DFT results

Task: estimate the hybrid DFT (HSE06) result for Cd on Cu's site in Cu2O (space group Pn-3m).
Answer: zero-phonon line for hole capture in charge state 0 1.27 eV, reorganization energy for hole capture by the q = 0 defect 0.29 eV, mean phonon energy of the q → q + 1 hole-capture transition with q = 0 38 meV, classical barrier for nonradiative hole capture in charge state 0 0.84 eV, E$_{em}$ (radiative h⁺ capture, initial charge 0) 0.98 eV and PL band width W(300 K) for hole capture by the 0 state 0.31 eV

Q: What does r²SCAN with HSE06 band edges give for substitutional selenium on the phosphorus site in tetragonal cadmium diphosphide (8b site (0.02, 0.02, 0.63)) (remark: further charges may be stable)?
A: The zero-phonon line for hole capture in charge state -1 is 1.57 eV, the reorganization energy for hole capture by the q = -1 defect is 0.57 eV, the mean phonon energy of the q → q + 1 hole-capture transition with q = -1 is 13 meV, the Huang–Rhys factor S (lower bound, hole capture, q = -1) is 45.3, the classical barrier for nonradiative hole capture in charge state -1 is 0.44 eV and the E$_{em}$ (radiative h⁺ capture, initial charge -1) is 1.00 eV.

Q: What does r²SCAN with HSE06 band edges give for indium on the lanthanum site in orthorhombic lanthanum indate?
A: The zero-phonon line for hole capture in charge state -2 is 3.39 eV, the reorganization energy for hole capture by the q = -2 defect is 0.97 eV, the mean phonon energy of the q → q + 1 hole-capture transition with q = -2 is 48 meV, the Huang–Rhys factor S (lower bound, hole capture, q = -2) is 20.0, the classical barrier for nonradiative hole capture in charge state -2 is 1.51 eV and the E$_{em}$ (radiative h⁺ capture, initial charge -2) is 2.42 eV.

Q: What does r²SCAN with HSE06 band edges give for substitutional beryllium on the boron site in monoclinic Ca$_5$(BO$_3$)$_3$F (space group #8) (4b site (0.42, 0.3, 0.05))?
A: The ZPL (e⁻ capture at q = 0) is 4.74 eV, the relaxation energy E$_{rel}$ (electron capture, initial charge 0) is 1.78 eV, the mean phonon energy ħω for electron capture at q = 0 is 71 meV, the Huang–Rhys factor (lower bound) for electron capture in the 0 charge state is 25.2 and the luminescence band maximum for radiative capture of an electron by the defect with charge 0 is 2.96 eV.

Task: estimate the r²SCAN with HSE06 band edges result for indium on the copper site in monoclinic Cu$_2$In$_2$TeS$_3$ (space group #5) (remark: further charges may be stable).
Answer: zero-phonon line for hole capture in charge state 0 0.70 eV, reorganization energy for hole capture by the q = 0 defect 0.22 eV, mean phonon energy of the q → q + 1 hole-capture transition with q = 0 18 meV, Huang–Rhys factor S (lower bound, hole capture, q = 0) 12.3, classical barrier for nonradiative hole capture in charge state 0 0.27 eV and E$_{em}$ (radiative h⁺ capture, initial charge 0) 0.48 eV

Q: What does r²SCAN with HSE06 band edges give for O vacancy in HoAsO4 (space group I41/amd) (remark: further charges may be stable)?
A: The ZPL (e⁻ capture at q = +2) is 3.78 eV, the relaxation energy E$_{rel}$ (electron capture, initial charge +2) is 3.24 eV, the mean phonon energy ħω for electron capture at q = +2 is 27 meV, the Huang–Rhys factor (lower bound) for electron capture in the +2 charge state is 120.1 and the classical barrier for nonradiative electron capture in the +2 charge state is 0.02 eV.

Q: What does r²SCAN with HSE06 band edges give for substitutional lithium on the calcium site in okayamalite (Ca$_2$SiB$_2$O$_7$) (remark: further charges may be stable)?
A: The ZPL (e⁻ capture at q = 0) is 5.71 eV, the relaxation energy E$_{rel}$ (electron capture, initial charge 0) is 1.35 eV, the mean phonon energy ħω for electron capture at q = 0 is 96 meV, the Huang–Rhys factor (lower bound) for electron capture in the 0 charge state is 14.0, the classical barrier for nonradiative electron capture in the 0 charge state is 3.52 eV and the luminescence band maximum for radiative capture of an electron by the defect with charge 0 is 4.36 eV.

Q: What does r²SCAN+rVV10 with HSE06 band edges give for interstitial sulfur in triclinic Ge$_4$Se$_3$S (space group #2) (remark: further charges may be stable)?
A: The ZPL (e⁻ capture at q = +2) is 1.06 eV and the mean phonon energy ħω for electron capture at q = +2 is 11 meV.

Task: estimate the r²SCAN+rVV10 with HSE06 band edges result for a missing bismuth atom in monoclinic Bi$_2$WO$_4$(TeO$_3$)$_2$ (space group #15) (remark: further charges may be stable).
Answer: ZPL (e⁻ capture at q = +1) 2.76 eV, relaxation energy E$_{rel}$ (electron capture, initial charge +1) 1.69 eV, mean phonon energy ħω for electron capture at q = +1 41 meV, classical barrier for nonradiative electron capture in the +1 charge state 0.17 eV, luminescence band maximum for radiative capture of an electron by the defect with charge +1 1.06 eV and 300 K emission peak width (FWHM) for capture of a CBM electron by the +1 charge state 0.76 eV

Q: What does hybrid DFT (HSE06) give for Al vacancy in MgAl2O4 spinel (space group Fd-3m)?
A: The ZPL (e⁻ capture at q = -2) is 4.57 eV, the relaxation energy E$_{rel}$ (electron capture, initial charge -2) is 1.34 eV, the mean phonon energy ħω for electron capture at q = -2 is 74 meV, the Huang–Rhys factor (lower bound) for electron capture in the -2 charge state is 18.2, the classical barrier for nonradiative electron capture in the -2 charge state is 1.94 eV and the luminescence band maximum for radiative capture of an electron by the defect with charge -2 is 3.23 eV.

Q: What does r²SCAN with HSE06 band edges give for a missing potassium atom in rhombohedral K$_2$Pb(OH)$_6$ (potassium hexahydroxoplumbate(IV)) (space group #148) (remark: further charges may be stable)?
A: The ZPL (e⁻ capture at q = 0) is 2.25 eV, the relaxation energy E$_{rel}$ (electron capture, initial charge 0) is 1.38 eV, the mean phonon energy ħω for electron capture at q = 0 is 115 meV and the classical barrier for nonradiative electron capture in the 0 charge state is 0.14 eV.

Task: estimate the r²SCAN with HSE06 band edges result for P on Si's site in ZrSiO4 (space group I41/amd).
Answer: zero-phonon line for hole capture in charge state 0 5.46 eV, reorganization energy for hole capture by the q = 0 defect 0.76 eV, mean phonon energy of the q → q + 1 hole-capture transition with q = 0 94 meV, Huang–Rhys factor S (lower bound, hole capture, q = 0) 8.0, classical barrier for nonradiative hole capture in charge state 0 7.27 eV and E$_{em}$ (radiative h⁺ capture, initial charge 0) 4.70 eV

Task: estimate the r²SCAN with HSE06 band edges result for Mg vacancy in Mg6SeS5 (space group C2/m) (site 8j at 0.24 0.33 0.75).
Answer: ZPL (e⁻ capture at q = -1) 2.59 eV, relaxation energy E$_{rel}$ (electron capture, initial charge -1) 0.55 eV, mean phonon energy ħω for electron capture at q = -1 34 meV, Huang–Rhys factor (lower bound) for electron capture in the -1 charge state 16.1, classical barrier for nonradiative electron capture in the -1 charge state 1.89 eV and luminescence band maximum for radiative capture of an electron by the defect with charge -1 2.04 eV

Task: estimate the r²SCAN with HSE06 band edges result for Ga vacancy in SrLaGaO4 (space group I4mm).
Answer: ZPL (e⁻ capture at q = -2) 2.87 eV, relaxation energy E$_{rel}$ (electron capture, initial charge -2) 0.78 eV, mean phonon energy ħω for electron capture at q = -2 39 meV, Huang–Rhys factor (lower bound) for electron capture in the -2 charge state 19.8, classical barrier for nonradiative electron capture in the -2 charge state 1.40 eV and luminescence band maximum for radiative capture of an electron by the defect with charge -2 2.09 eV

Task: estimate the DD-RSH-CAM result for mercury on the cadmium site in monoclinic HgCdO$_2$ (space group #12) (remark: The perfect crystal gains by a distortion that a defect or a carrier set off in another calculation, so it is probably unstable at 0 K, and these numbers are for the undistorted form).
Answer: ZPL (e⁻ capture at q = +1) 2.08 eV, relaxation energy E$_{rel}$ (electron capture, initial charge +1) 0.55 eV, mean phonon energy ħω for electron capture at q = +1 54 meV, Huang–Rhys factor (lower bound) for electron capture in the +1 charge state 10.1, classical barrier for nonradiative electron capture in the +1 charge state 1.07 eV and luminescence band maximum for radiative capture of an electron by the defect with charge +1 1.53 eV

Task: estimate the r²SCAN with HSE06 band edges result for interstitial oxygen in hexagonal delafossite copper scandium oxide.
Answer: ZPL (e⁻ capture at q = 0) 2.03 eV, relaxation energy E$_{rel}$ (electron capture, initial charge 0) 0.46 eV, mean phonon energy ħω for electron capture at q = 0 52 meV, classical barrier for nonradiative electron capture in the 0 charge state 1.34 eV, luminescence band maximum for radiative capture of an electron by the defect with charge 0 1.57 eV and 300 K emission peak width (FWHM) for capture of a CBM electron by the 0 charge state 0.42 eV

Q: What does r²SCAN with HSE06 band edges give for gallium on the scandium site in orthorhombic Sr$_2$ScGaO$_5$ (space group #46)?
A: The ZPL (e⁻ capture at q = +1) is 3.89 eV, the relaxation energy E$_{rel}$ (electron capture, initial charge +1) is 1.25 eV, the mean phonon energy ħω for electron capture at q = +1 is 55 meV, the Huang–Rhys factor (lower bound) for electron capture in the +1 charge state is 22.6, the classical barrier for nonradiative electron capture in the +1 charge state is 1.39 eV and the luminescence band maximum for radiative capture of an electron by the defect with charge +1 is 2.64 eV.

Task: estimate the r²SCAN with HSE06 band edges result for substitutional nitrogen on the oxygen site in monoclinic Ba$_2$Sn$_3$O$_8$ (space group #12) (4i site at (0.09, 0, 0.4)).
Answer: zero-phonon line for hole capture in charge state -1 2.02 eV, reorganization energy for hole capture by the q = -1 defect 0.84 eV, mean phonon energy of the q → q + 1 hole-capture transition with q = -1 50 meV, Huang–Rhys factor S (lower bound, hole capture, q = -1) 16.7, classical barrier for nonradiative hole capture in charge state -1 0.41 eV and E$_{em}$ (radiative h⁺ capture, initial charge -1) 1.18 eV

Q: What does r²SCAN with HSE06 band edges give for a missing sulfur atom in orthorhombic Hf$_2$N$_2$S (space group #71)?
A: The zero-phonon line for hole capture in charge state 0 is 1.91 eV, the reorganization energy for hole capture by the q = 0 defect is 0.48 eV, the mean phonon energy of the q → q + 1 hole-capture transition with q = 0 is 40 meV, the Huang–Rhys factor S (lower bound, hole capture, q = 0) is 11.9, the classical barrier for nonradiative hole capture in charge state 0 is 1.08 eV and the E$_{em}$ (radiative h⁺ capture, initial charge 0) is 1.44 eV.

Task: estimate the r²SCAN with HSE06 band edges result for substitutional vanadium on the tin site in monoclinic Cu$_6$Zn$_3$Sn$_3$Se$_4$S$_8$ (space group #8) (2a (0.67, 0, 0.84)).
Answer: zero-phonon line for hole capture in charge state -1 0.76 eV, reorganization energy for hole capture by the q = -1 defect 0.10 eV, E$_{em}$ (radiative h⁺ capture, initial charge -1) 0.66 eV and PL band width W(300 K) for hole capture by the -1 state 0.17 eV

Task: estimate the r²SCAN with HSE06 band edges result for substitutional niobium on the titanium site in cubic Mg$_6$TiO$_8$ (space group #225) (remark: further charges may be stable).
Answer: zero-phonon line for hole capture in charge state 0 4.33 eV, reorganization energy for hole capture by the q = 0 defect 1.05 eV, mean phonon energy of the q → q + 1 hole-capture transition with q = 0 79 meV, Huang–Rhys factor S (lower bound, hole capture, q = 0) 13.2 and E$_{em}$ (radiative h⁺ capture, initial charge 0) 3.28 eV

Task: estimate the r²SCAN with HSE06 band edges result for substitutional carbon on the nitrogen site in monoclinic SrSiN$_2$ (space group #14) (at (0.28, 0.73, 0.12) on a 4e lattice site).
Answer: ZPL (e⁻ capture at q = 0) 2.53 eV, relaxation energy E$_{rel}$ (electron capture, initial charge 0) 0.76 eV, mean phonon energy ħω for electron capture at q = 0 74 meV, Huang–Rhys factor (lower bound) for electron capture in the 0 charge state 10.2, classical barrier for nonradiative electron capture in the 0 charge state 1.03 eV and luminescence band maximum for radiative capture of an electron by the defect with charge 0 1.77 eV

Q: What does r²SCAN with HSE06 band edges give for strontium on the indium site in monoclinic Sr$_2$InNbO$_6$ (space group #14) (remark: further charges may be stable)?
A: The ZPL (e⁻ capture at q = 0) is 4.21 eV, the relaxation energy E$_{rel}$ (electron capture, initial charge 0) is 1.49 eV, the mean phonon energy ħω for electron capture at q = 0 is 54 meV, the Huang–Rhys factor (lower bound) for electron capture in the 0 charge state is 27.5, the classical barrier for nonradiative electron capture in the 0 charge state is 1.25 eV and the luminescence band maximum for radiative capture of an electron by the defect with charge 0 is 2.72 eV.

Q: What does r²SCAN with HSE06 band edges give for interstitial sulfur in rhombohedral Sc$_3$InS$_6$ (space group #146) (remark: further charges may be stable)?
A: The ZPL (e⁻ capture at q = +2) is 1.63 eV and the relaxation energy E$_{rel}$ (electron capture, initial charge +2) is 1.33 eV.

Q: What does r²SCAN+rVV10 with HSE06 band edges give for substitutional fluorine on the selenium site in rhombohedral Mg$_2$P$_2$Se$_6$ (space group #148)?
A: The ZPL (e⁻ capture at q = 0) is 2.11 eV, the relaxation energy E$_{rel}$ (electron capture, initial charge 0) is 0.60 eV, the mean phonon energy ħω for electron capture at q = 0 is 35 meV, the Huang–Rhys factor (lower bound) for electron capture in the 0 charge state is 17.1, the classical barrier for nonradiative electron capture in the 0 charge state is 0.94 eV and the luminescence band maximum for radiative capture of an electron by the defect with charge 0 is 1.51 eV.

Task: estimate the r²SCAN with HSE06 band edges result for substitutional fluorine on the sulfur site in orthorhombic SrAl$_2$S$_4$ (strontium thioaluminate) (space group #70) (Wyckoff site 32h, x = 0.01, y = 0.35, z = 0.5).
Answer: zero-phonon line for hole capture in charge state -1 3.24 eV, reorganization energy for hole capture by the q = -1 defect 1.52 eV, mean phonon energy of the q → q + 1 hole-capture transition with q = -1 34 meV, Huang–Rhys factor S (lower bound, hole capture, q = -1) 44.3, classical barrier for nonradiative hole capture in charge state -1 0.48 eV and E$_{em}$ (radiative h⁺ capture, initial charge -1) 1.71 eV

Task: estimate the r²SCAN with HSE06 band edges result for substitutional barium on the potassium site in monoclinic KZr(HPO$_4$)(PO$_4$) (space group #13) (at (0, 0.02, 0.25) on a 2e lattice site) (remark: further charges may be stable).
Answer: zero-phonon line for hole capture in charge state 0 4.85 eV, reorganization energy for hole capture by the q = 0 defect 1.08 eV, mean phonon energy of the q → q + 1 hole-capture transition with q = 0 104 meV, classical barrier for nonradiative hole capture in charge state 0 3.30 eV, E$_{em}$ (radiative h⁺ capture, initial charge 0) 3.77 eV and PL band width W(300 K) for hole capture by the 0 state 0.80 eV

Task: estimate the r²SCAN+rVV10 with HSE06 band edges result for substitutional aluminum on the antimony site in stibnite (antimony sulfide) (4c site (0.35, 0.25, 0.97)) (remark: further charges may be stable).
Answer: zero-phonon line for hole capture in charge state -2 1.32 eV, reorganization energy for hole capture by the q = -2 defect 0.68 eV, mean phonon energy of the q → q + 1 hole-capture transition with q = -2 13 meV, Huang–Rhys factor S (lower bound, hole capture, q = -2) 54.1, classical barrier for nonradiative hole capture in charge state -2 0.15 eV and E$_{em}$ (radiative h⁺ capture, initial charge -2) 0.64 eV

Q: What does r²SCAN with HSE06 band edges give for a missing boron atom in rhombohedral MgSn(BO$_3$)$_2$ (space group #148)?
A: The ZPL (e⁻ capture at q = 0) is 2.97 eV and the classical barrier for nonradiative electron capture in the 0 charge state is 0.00 eV.

Q: What does r²SCAN with HSE06 band edges give for a missing yttrium atom in rhombohedral Y$_4$Ti$_3$GeO$_{14}$ (space group #166) (3a (0, 0, 0))?
A: The ZPL (e⁻ capture at q = +3) is 3.68 eV.

Q: What does r²SCAN+rVV10 with HSE06 band edges give for substitutional oxygen on the bromine site in rhombohedral K$_8$At$_5$Br$_3$ (space group #166)?
A: The ZPL (e⁻ capture at q = 0) is 2.29 eV and the relaxation energy E$_{rel}$ (electron capture, initial charge 0) is 1.83 eV.

Q: What does r²SCAN with HSE06 band edges give for substitutional aluminum on the zinc site in cubic ZnRh$_2$O$_4$ (zinc rhodium oxide) (space group #227) (remark: further charges may be stable)?
A: The zero-phonon line for hole capture in charge state 0 is 2.69 eV, the reorganization energy for hole capture by the q = 0 defect is 0.67 eV, the mean phonon energy of the q → q + 1 hole-capture transition with q = 0 is 50 meV, the Huang–Rhys factor S (lower bound, hole capture, q = 0) is 13.4, the classical barrier for nonradiative hole capture in charge state 0 is 1.53 eV and the E$_{em}$ (radiative h⁺ capture, initial charge 0) is 2.02 eV.